Computed values

TiAl3C3 (titanium aluminum carbide) (P63/mmc); r2SCAN+DMFT at 600 K with a fixed double counting, paramagnetic; DMFT bandgap E_g in the PM phase 0.0 eV; DMFT mass enhancement 1.20; DMFT-calculated electronic heat capacity coefficient per f.u. 3.8 mJ/(mol K²); largest unscreened (instantaneous) local moment along one axis within DMFT 1.52 Bohr magnetons; largest long-time local moment (z component, paramagnetic DMFT) 0.15 Bohr magnetons
CaCu5-type LaCo5 (P6/mmm), double counting: fixed, kelvin: 600; PBEsol+DMFT at 600 K with a fixed double counting, paramagnetic; DMFT bandgap E_g in the PM phase 0.0 eV; DMFT mass enhancement 2.50; DMFT-calculated electronic heat capacity coefficient per f.u. 107.1 mJ/(mol K²); largest long-time local moment (z component, paramagnetic DMFT) 0.90 Bohr magnetons; largest unscreened (instantaneous) local moment along one axis within DMFT 1.63 Bohr magnetons
Ca2LuY2Co5C5 (P42/mmc); r2SCAN+DMFT at 600 K with a fixed double counting, paramagnetic; DMFT bandgap E_g in the PM phase 0.0 eV; largest unscreened (instantaneous) local moment along one axis within DMFT 1.49 Bohr magnetons; largest long-time local moment (z component, paramagnetic DMFT) 0.65 Bohr magnetons
Bi6Zn2Ru8O27 (bismuth zinc ruthenium oxide) (C2), double counting: fixed, bands: r2scan, kelvin: 600; r2SCAN+DMFT at 600 K with a fixed double counting, paramagnetic; DMFT bandgap E_g in the PM phase 0.0 eV; largest long-time local moment (z component, paramagnetic DMFT) 0.98 Bohr magnetons; largest unscreened (instantaneous) local moment along one axis within DMFT 1.75 Bohr magnetons
L12 FeNi3 (Pm-3m), double counting: fixed, bands: r2scan, kelvin: 600; r2SCAN+DMFT at 600 K with a fixed double counting, paramagnetic; DMFT bandgap E_g in the PM phase 0.0 eV; largest long-time local moment (z component, paramagnetic DMFT) 2.51 Bohr magnetons; largest unscreened (instantaneous) local moment along one axis within DMFT 2.75 Bohr magnetons
Rh4TcO8 (rhodium technetium oxide) (R-3m), double counting: following, bands: r2scan, kelvin: 600; r2SCAN+DMFT at 600 K, paramagnetic; DMFT bandgap E_g in the PM phase 1.2 eV; long-time μ_loc (DMFT) 2.66 Bohr magnetons; DMFT local moment μ_loc (instantaneous) 2.87 Bohr magnetons
Ti3SnN (Cmcm); PBEsol+DMFT at 600 K with a fixed double counting, paramagnetic; DMFT bandgap E_g in the PM phase 0.0 eV; DMFT mass enhancement 1.23; DMFT-calculated electronic heat capacity coefficient per f.u. 9.8 mJ/(mol K²); largest unscreened (instantaneous) local moment along one axis within DMFT 1.60 Bohr magnetons; largest long-time local moment (z component, paramagnetic DMFT) 0.17 Bohr magnetons
Co3Ru intermetallic (P-6m2); PBEsol+DMFT at 600 K with a fixed double counting, paramagnetic; DMFT bandgap E_g in the PM phase 0.0 eV; DMFT mass enhancement 1.90; DMFT-calculated electronic heat capacity coefficient per f.u. 49.6 mJ/(mol K²); largest unscreened (instantaneous) local moment along one axis within DMFT 1.63 Bohr magnetons; long-time μ_loc (DMFT) 0.80 Bohr magnetons
YFe2GeSi (I4mm), double counting: fixed, bands: r2scan, kelvin: 600; r2SCAN+DMFT at 600 K with a fixed double counting, paramagnetic; DMFT bandgap E_g in the PM phase 0.0 eV; largest long-time local moment (z component, paramagnetic DMFT) 1.23 Bohr magnetons; largest unscreened (instantaneous) local moment along one axis within DMFT 2.07 Bohr magnetons
BaCuO2 (P6/mmm), double counting: following, kelvin: 600; r2SCAN+DMFT at 600 K, paramagnetic; DMFT bandgap E_g in the PM phase 0.0 eV; DMFT mass enhancement 1.19; DMFT-calculated electronic heat capacity coefficient per f.u. 2.2 mJ/(mol K²); largest long-time local moment (z component, paramagnetic DMFT) 0.08 Bohr magnetons; largest unscreened (instantaneous) local moment along one axis within DMFT 0.66 Bohr magnetons
Ta8Mn7In5 intermetallic (Pmmm), double counting: fixed, bands: pbesol, kelvin: 600; PBEsol+DMFT at 600 K with a fixed double counting, paramagnetic; DMFT bandgap E_g in the PM phase 0.0 eV; DMFT mass enhancement 1.11; DMFT-calculated electronic heat capacity coefficient per f.u. 21.9 mJ/(mol K²); long-time μ_loc (DMFT) 0.12 Bohr magnetons; largest unscreened (instantaneous) local moment along one axis within DMFT 1.76 Bohr magnetons